Calculated properties

At the HSE06 level, Al on Hf's site next to C on O's site in HfZrO4 [Pc] (an ordered alloy) (remark: the host may rearrange around C_O(+4)) shows a complex binding energy (> 0 is attractive) for Fermi energy at mid-gap of 2.82 eV.

At the HSE06 level, Hf on Si's site next to S on O's site in α-quartz SiO2 [P3221] (remark: Hf_Si–S_O(+3) may not be converged; S_O(+2) may not be converged; the host may rearrange around S_O(+2)) shows a complex binding energy (> 0 is attractive) for (Hf(Si)-S(O))••• formed from Hf(Si)× + S(O)•• + h⁺ of 2.54 eV.

At the PBE0 level, a vacancy of Ge next to interstitial H in rutile GeO2 [P42/mnm] (remark: v_Ge–H_i can rearrange into a lower defect; v_Ge can rearrange into a lower defect) shows a complex binding energy (> 0 is attractive) for (V(Ge)-Hᵢ)′′ formed from V(Ge)′′′ + Hᵢ• of 3.15 eV.

At the r²SCAN level, a pair made of an yttrium substitutional on aluminum and an aluminum-site vacancy in wurtzite AlN [No. 186] (remark: Y_Al–v_Al can rearrange into a lower defect; v_Al can rearrange into a lower defect) shows a complex binding energy (> 0 is attractive) for (Y(Al)-V(Al))× formed from Y(Al)× + V(Al)× of 0.18 eV, a complex binding energy (> 0 is attractive) for (Y(Al)-V(Al))′ formed from Y(Al)× + V(Al)′ of 0.51 eV, a complex binding energy (> 0 is attractive) for (Y(Al)-V(Al))′′ formed from Y(Al)× + V(Al)′′ of 0.66 eV and a complex binding energy (> 0 is attractive) for (Y(Al)-V(Al))′′′ formed from Y(Al)× + V(Al)′′′ of 0.64 eV.

At the HSE06 level, a pair made of a silicon substitutional on boron and a nitrogen-site vacancy in c-BN (remark: v_N can rearrange into a lower defect) shows a complex binding energy (> 0 is attractive) for (Si(B)-V(N))•• formed from Si(B)• + V(N)• of 0.52 eV, a complex binding energy (> 0 is attractive) for (Si(B)-V(N))• formed from Si(B)• + V(N)× of 2.58 eV, a complex binding energy (> 0 is attractive) for (Si(B)-V(N))× formed from Si(B)• + V(N)′ of 4.43 eV, a complex binding energy (> 0 is attractive) for (Si(B)-V(N))′ formed from Si(B)× + V(N)′ of 6.22 eV and a complex binding energy (> 0 is attractive) for (Si(B)-V(N))′′ formed from Si(B)′ + V(N)′ of 7.35 eV.

According to r²SCAN, C on O's site next to interstitial F in monoclinic HfO2 [P21/c] (remark: C_O–F_i(+4) can rearrange into a lower defect; C_O–F_i can rearrange into a lower defect; F_i can rearrange into a lower defect) has a complex binding energy (> 0 is attractive) for (C(O)-Fᵢ)•••• formed from C(O)••••• + Fᵢ′ of 2.91 eV.

At the r²SCAN level, a pair made of a tungsten substitutional on indium and a gallium-site vacancy in monoclinic InGaZnO₄ [No. 10] (alloy with ordered site occupancy) (remark: W_In–v_Ga(0) can rearrange into a lower defect; W_In–v_Ga can rearrange into a lower defect; W_In(+3) may not be converged; v_Ga can rearrange into a lower defect) shows a complex binding energy (> 0 is attractive) for (W(In)-V(Ga))× formed from W(In)••• + V(Ga)′′′ of 3.14 eV.

At the HSE06 level, a pair made of a magnesium substitutional on silicon and a magnesium substitutional on silicon in beta-Si₃N₄ [No. 176] (remark: the host may rearrange around Mg_Si–Mg_Si(0)) shows a complex binding energy (> 0 is attractive) for (Mg(Si)-Mg(Si))× formed from Mg(Si)× + Mg(Si)× of 1.82 eV.

According to HSE06, a pair made of a silver substitutional on cadmium and a cadmium-site vacancy in zinc-blende CdTe (remark: Ag_Cd–v_Cd can rearrange into a lower defect) has a complex binding energy (> 0 is attractive) for Fermi energy at the valence band edge of 0.34 eV, a complex binding energy (> 0 is attractive) for Fermi energy at mid-gap of -0.11 eV and a complex binding energy (> 0 is attractive) for neutral pair from neutral constituents of 0.34 eV.

According to HSE06, a pair made of a sulfur substitutional on arsenic and a tin substitutional on indium in CuAu-I ordered InGaAs₂ [No. 115] (alloy with ordered site occupancy) has a complex binding energy (> 0 is attractive) for (S(As)-Sn(In))•• formed from S(As)• + Sn(In)• of -0.57 eV.

According to HSE06, interstitial H next to interstitial H in θ-Al2O3 [C2/m] has a complex binding energy (> 0 is attractive) for Fermi energy at the valence band edge of -0.44 eV, a complex binding energy (> 0 is attractive) for Fermi energy at mid-gap of -0.44 eV, a complex binding energy (> 0 is attractive) for Fermi energy at the conduction band edge of -0.10 eV and a complex binding energy (> 0 is attractive) for neutral pair from neutral constituents of 3.49 eV.

According to HSE06, a pair made of a phosphorus substitutional on selenium and a tungsten-site vacancy in 2H-WSe₂ (remark: P_Se–v_W can rearrange into a lower defect) has a complex binding energy (> 0 is attractive) for Fermi energy at mid-gap of 0.35 eV.

At the r²SCAN level, Ge on Ga's site next to Sn on Ga's site in wurtzite GaN [P63mc] shows a complex binding energy (> 0 is attractive) for (Ge(Ga)-Sn(Ga))•• formed from Ge(Ga)• + Sn(Ga)• of -0.45 eV.

According to HSE06, a pair made of a lanthanum substitutional on zirconium and the fluorine interstitial in monoclinic ZrO₂ (remark: La_Zr–F_i(+1) can rearrange into a lower defect; the host may rearrange around La_Zr–F_i(+1); a lower state of La_Zr–F_i(+1) may be missing; the host may rearrange around La_Zr(+2); F_i(+1) can rearrange into a lower defect; F_i can rearrange into a lower defect) has a complex binding energy (> 0 is attractive) for Fermi level at the host's own trapped hole's level of 2.10 eV.

According to HSE06, a pair made of a beryllium substitutional on aluminum and a silicon substitutional on aluminum in zinc-blende AlAs has a complex binding energy (> 0 is attractive) for (Be(Al)-Si(Al))× formed from Be(Al)′ + Si(Al)• of 0.36 eV.

According to PBE0, Mo on In's site next to interstitial F in bixbyite In2O3 [Ia-3] (remark: Mo_In–F_i(+2) is lower with its parts further apart; F_i can rearrange into a lower defect) has a complex binding energy (> 0 is attractive) for (Mo(In)-Fᵢ)•• formed from Mo(In)••• + Fᵢ′ of 1.18 eV.

According to HSE06, a pair made of a sodium substitutional on copper and a zinc substitutional on copper in cubic Cu₂O [No. 224] has a complex binding energy (> 0 is attractive) for (Na(Cu)-Zn(Cu))• formed from Na(Cu)× + Zn(Cu)• of 0.15 eV, a complex binding energy (> 0 is attractive) for (Na(Cu)-Zn(Cu))× formed from Na(Cu)× + Zn(Cu)× of 0.15 eV and a complex binding energy (> 0 is attractive) for (Na(Cu)-Zn(Cu))′ formed from Na(Cu)× + Zn(Cu)′ of 0.36 eV.

According to HSE06, a pair made of a magnesium substitutional on scandium and a zirconium substitutional on scandium in cubic Sc₂O₃ [No. 206] has a complex binding energy (> 0 is attractive) for Fermi energy at mid-gap of 0.33 eV, a complex binding energy (> 0 is attractive) for Fermi energy at the conduction band edge of -0.09 eV and a complex binding energy (> 0 is attractive) for neutral pair from neutral constituents of 4.86 eV.

According to HSE06, a pair made of a fluorine substitutional on oxygen and a lanthanum-site vacancy in hexagonal La₂O₃ [No. 164] (remark: the host may rearrange around F_O–v_La(+1); F_O–v_La can rearrange into a lower defect; the host may rearrange around v_La(0)) has a complex binding energy (> 0 is attractive) for (F(O)-V(La))• formed from F(O)• + V(La)× of 0.30 eV.

At the r²SCAN level, a pair made of a silicon substitutional on yttrium and the hydrogen interstitial in cubic Y₂O₃ [No. 206] (remark: Si_Y–H_i(-2) has rearranged away from the named sites) shows a complex binding energy (> 0 is attractive) for (Si(Y)-Hᵢ)′′ formed from Si(Y)′ + Hᵢ′ of -0.25 eV.

At the HSE06 level, Zr on Ga's site next to interstitial O in β-Ga2O3 [C2/m] shows a complex binding energy (> 0 is attractive) for (Zr(Ga)-Oᵢ)•• formed from Zr(Ga)• + Oᵢ• of -0.13 eV, a complex binding energy (> 0 is attractive) for (Zr(Ga)-Oᵢ)• formed from Zr(Ga)• + Oᵢ× of 0.46 eV and a complex binding energy (> 0 is attractive) for (Zr(Ga)-Oᵢ)′ formed from Zr(Ga)• + Oᵢ′′ of 2.19 eV.

According to HSE06, a pair made of a niobium substitutional on titanium and a titanium-site vacancy in anatase TiO₂ has a complex binding energy (> 0 is attractive) for (Nb(Ti)-V(Ti))′′′ formed from Nb(Ti)• + V(Ti)′′′′ of 0.57 eV.

According to HSE06, a pair made of a fluorine substitutional on oxygen and a titanium substitutional on hafnium in hafnon (HfSiO₄) has a complex binding energy (> 0 is attractive) for (F(O)-Ti(Hf))• formed from F(O)• + Ti(Hf)× of 0.30 eV, a complex binding energy (> 0 is attractive) for (F(O)-Ti(Hf))× formed from F(O)• + Ti(Hf)′ of 0.84 eV and a complex binding energy (> 0 is attractive) for (F(O)-Ti(Hf))′ formed from F(O)× + Ti(Hf)′ of 1.23 eV.

According to HSE06, a pair made of a hafnium substitutional on aluminum and a nitrogen substitutional on oxygen in rhombohedral perovskite LaAlO₃ (remark: Hf_Al–N_O(+5) is lower with its parts further apart; Hf_Al–N_O(+5) may not be converged) has a complex binding energy (> 0 is attractive) for (Hf(Al)-N(O))••••• formed from Hf(Al)• + N(O)•••• of -0.89 eV.

According to HSE06, Sn on Si's site next to interstitial Si in diamond cubic Si [Fd-3m] has a complex binding energy (> 0 is attractive) for (Sn(Si)-Siᵢ)•• formed from Sn(Si)× + Siᵢ•• of 0.11 eV, a complex binding energy (> 0 is attractive) for (Sn(Si)-Siᵢ)× formed from Sn(Si)× + Siᵢ× of -0.05 eV and a complex binding energy (> 0 is attractive) for (Sn(Si)-Siᵢ)′ formed from Sn(Si)× + Siᵢ′ of -0.07 eV.

According to HSE06, a pair made of an aluminum substitutional on zinc and an oxygen-site vacancy in wurtzite ZnO [No. 186] has a complex binding energy (> 0 is attractive) for (Al(Zn)-V(O))••• formed from Al(Zn)• + V(O)•• of -1.06 eV and a complex binding energy (> 0 is attractive) for (Al(Zn)-V(O))• formed from Al(Zn)• + V(O)× of -1.06 eV.